Computed values

r2SCAN meta-GGA gives triclinic Au₃K₂Si₄O₈ (P1̄) a unit cell volume of 292.1 Å³ and a number of atoms in the cell of 17.

r2SCAN meta-GGA predicts that tetragonal Pb₂CaS₃ (I4/mmm) has a unit cell volume (Z = 2) of 307.8 Å³.

r2SCAN+rVV10 gives orthorhombic Ru₂GeTe (Pmc2₁) a unit cell volume of 135.1 Å³ and a number of formula units Z of 2.

r2SCAN meta-GGA predicts that trigonal Cu₂Ru₄Ta₃Ti₃ (P3̄m1) has a unit cell volume of 179.1 Å³, a number of atoms in the cell of 12 and a volume per atom of 14.92 Å³.

r2SCAN meta-GGA predicts that tetragonal Al₅Cd₃Ac₂ (P4̄m2) has a unit cell volume (10 atoms) of 237.6 Å³ and a volume per atom of 23.76 Å³.

r2SCAN meta-GGA gives TaNbMoAl (P4mm) a unit cell volume of 67.13 Å³ and a number of formula units Z of 1.

r2SCAN+rVV10 predicts that monoclinic Ga₂PdI₄Br₂Cl₂ (C2/m) has a unit cell volume (Z = 2) of 740.3 Å³.

MS2 gives cubic ZrO₂ a unit cell volume of 131.5 Å³, a number of atoms in the cell of 12 and a volume per atom of 10.96 Å³.

r2SCAN meta-GGA gives trigonal PbSiCSn (P3m1) a unit cell volume (Z = 3) of 259.4 Å³.

PET-MAD-S 1.6 (machine-learned potential) predicts that rock-salt LaS (Fm3̄m) has a unit cell volume of 204.8 Å³ and a number of atoms in the cell of 8.

GGA-PBE gives tetragonal Fe₄MnB₂Si (I4/mcm) a unit cell volume of 313.3 Å³ and a number of formula units Z of 4.

SevenNet-l3i5 (machine-learned potential) gives monoclinic NbTaO₅ (Pm) a unit cell volume of 100.1 Å³ and a number of formula units Z of 1.

r2SCAN meta-GGA gives In2GaP3 (Imm2) a unit cell volume of 285.6 Å³ and a number of atoms in the cell of 12.

DFT-LDA gives cubic Cr (Im3̄m) a unit cell volume (2 atoms) of 21.71 Å³ and a volume per atom of 10.86 Å³.

r2SCAN+D3(BJ) predicts that Cd3HgO4 (P2/m) has a unit cell volume of 105.7 Å³ and a number of formula units Z of 1.

HSE06 hybrid DFT predicts that LaAuO2 (R-3m) has a unit cell volume (hexagonal axes) of 232.0 Å³, a number of formula units Z of 3 and a volume per atom of 19.33 Å³.

GGA-PBE predicts that tetragonal Sn₂RuPdLa (I4̄m2) has a unit cell volume of 228.7 Å³, a number of formula units Z of 2 and a volume per atom of 22.87 Å³.

r2SCAN meta-GGA predicts that hexagonal Ga₃CuCe₂ (P6/mmm) has a unit cell volume of 266.0 Å³ and a number of formula units Z of 2.

revPBE+D3 predicts that YAg2 (I4/mmm) has a unit cell volume (Z = 2) of 122.2 Å³.

HSEsol gives Cs2TlAcI6 (Fm-3m) a unit cell volume of 2212 Å³ and a number of atoms in the cell of 40.

r2SCAN meta-GGA gives tetragonal CuAg₂GeSe₄ (I4̄) a unit cell volume of 383.8 Å³ and a number of atoms in the cell of 16.

r2SCAN meta-GGA predicts that tetragonal Al₃Li₂Si (P4̄m2) has a unit cell volume (6 atoms) of 111.4 Å³ and a volume per atom of 18.57 Å³.

HSE06 hybrid DFT gives hexagonal TaSi₄N₇ (P6₃mc) a unit cell volume (Z = 2) of 270.5 Å³.

GGA-PBEsol gives orthorhombic SnHg₃Se₃Te (Amm2) a unit cell volume (16 atoms) of 393.9 Å³.

vdW-DF-cx predicts that CrB-type NiB has a unit cell volume (8 atoms) of 63.81 Å³.

r2SCAN meta-GGA predicts that YAuAl (P-6m2) has a unit cell volume of 127.0 Å³ and a number of atoms in the cell of 6.

GGA-PBEsol predicts that tetragonal Zr₂PbBaO₆ (P4/mmm) has a unit cell volume (10 atoms) of 144.7 Å³.

GGA-PBEsol predicts that LaSbO3 (R3m) has a unit cell volume (hexagonal axes) of 307.5 Å³, a number of atoms in the cell of 15 and a volume per atom of 20.50 Å³.

r2SCAN+SOC predicts that hexagonal AgSn (P6₃/mmc) has a unit cell volume of 92.37 Å³ and a number of atoms in the cell of 4.

r2SCAN meta-GGA gives skutterudite CoAs₃ a unit cell volume of 551.4 Å³ and a number of atoms in the cell of 32.

SevenNet-l3i5 (machine-learned potential) gives orthorhombic TiHfMgSrO₆ (Pmm2) a unit cell volume of 136.0 Å³ and a number of atoms in the cell of 10.

r2SCAN meta-GGA gives Co7RhPd24 (Pm-3m) a unit cell volume of 458.2 Å³ and a number of atoms in the cell of 32.